Compound & Space group & System & Theory & Result \\
\hline
Pr$_{7}$SiBr$_{12}$ & R$\bar{3}$ & - & r2SCAN+rVV10 & resistivity times mean free path along worst axis 83.4 ×10⁻¹⁶ Ω m² \\
Ir$_{4}$La$_{2}$GeAs$_{3}$ & P$\bar{4}$m2 & - & r2SCAN & quadrupole coupling size (Ge) 33.1 MHz; highest NQR line (Ge) 5.52 MHz \\
Ta3GaC2 & P63/mmc & (0001) surface & the study of adsorption in HSE06+D4 (starting from r2SCAN's structures) & adsorption energy of H by HSE06+D4 -1.59 eV; adsorption energy of N by HSE06+D4 -2.39 eV; adsorption energy of H less that of N by HSE06+D4 0.793 eV \\
SnAuCu & F$\bar{4}$3m & - & r2SCAN & lowest optical phonon at the zone centre (negative if imaginary) 108.9 cm⁻¹ \\